First-principles data

HSE06 gives SrCo2O3 (Cmmm) (+3.38% shear strain between [001] and [010]) (remark: doubtful) a largest atomic spin magnetic moment of 0.935 Bohr magnetons. r2SCAN predicts that CaWB4 (Pbam) has a V_zz(Ca) of 1.55 ×10²¹ V/m², an asymmetry parameter of the electric field gradient at Ca of 0.72, a Ca NQCC (absolute value) of 1.53 MHz, a position of the highest-frequency peak in the calcium NQR spectrum of 0.310 MHz, a V_zz(W) of 24.1 ×10²¹ V/m² and an asymmetry parameter of the electric field gradient at W of 0.86. r2SCAN+rVV10 predicts that amorphous Hf59Sc17Zr15Si9 oxide (remark: a learned potential made the glass) has a Cahill–Pohl κ_min at 300 K of 0.97 W/mK, a high-temperature k_min from the Cahill model of 1.1 W/mK, a longitudinal speed of sound of 5.20 km s⁻¹ and a shear wave speed of 2.67 km s⁻¹. PBEsol predicts that TiPd3Si5 (Imm2) has an E_form of -0.4 eV/atom. r2SCAN+rVV10 predicts that C12H13NOS (P2_1) has a conduction-band effective mass of 11.00 m0. r2SCAN+rVV10 gives NpSn2F8 (C2/m) a calculated electronic band gap of 1.4 eV. r2SCAN with HSE06 band edges predicts that a crystalline ScVN2/amorphous Al2O3 stack, interfacial oxygen 2 nm⁻² (remark: a learned potential made the glass; doubtful) has a Schottky barrier height for holes of 3.885 eV. r2SCAN gives KC3ON4H (P21/c) a magnetization M of 0.0 μB per atom. r2SCAN+rVV10 gives the Bi (01-12)/1L PtS2 junction a W_ad (unrelaxed) of 0.380 J/m2 and a contact work function of 4.199 eV. LDA predicts that ScB3N4 (Amm2) (Ima2 ordering) (remark: doubtful: a label or description may not fit the structure that was computed) has a calculated electronic band gap of 0.3 eV. r2SCAN gives Sr8Pd2In (C2/m) an avg. Bader vol. (Sr) of 29.6 Å³, an avg. Bader vol. (Pd) of 56.2 Å³ and an avg. Bader vol. (In) of 76.8 Å³. r2SCAN+rVV10 predicts that cubic K2TeCl6 (Fm-3m) has a single-crystal elastic constant C11 of 28.2 GPa, a single-crystal elastic constant C12 of 14.3 GPa and a single-crystal elastic constant C44 of 11.4 GPa.